Pr2YPt2 intermetallic in C2/m
functional: r2SCAN meta-GGA
conventional cell volume: 533.6 Å³
number of formula units Z: 4
volume per atom: 26.68 Å³

sodium lithium barium telluride Na2Li2BaTe3 in P4mm
functional: HSEsol
volume of the conventional unit cell (Z = 1): 229.5 Å³

LaAg5S4 in C2/m
functional: r2SCAN meta-GGA
cell volume (20 atoms): 444.6 Å³
volume per atom: 22.23 Å³

O1 S3 Sn2 in P-3m1
functional: r2SCAN+rVV10
unit cell volume (12 atoms): 240.7 Å³

gallium tin sulfide Ga4SnS7 in Pc
functional: HSE06 hybrid DFT
unit cell volume (Z = 2): 571.7 Å³

titanium cobalt silicide TiCoSi in Pnma
functional: DFT-LDA
cell volume V: 148.5 Å³
number of atoms in the cell: 12

Sr2Sc2O5 in P4/mmm
functional: r2SCAN meta-GGA
volume of the conventional unit cell (9 atoms): 129.8 Å³

magnesium cadmium zinc selenide MgCd4Zn3Se8 in P3m1
functional: HSE06 hybrid DFT
volume of the conventional unit cell: 422.8 Å³
number of formula units Z: 1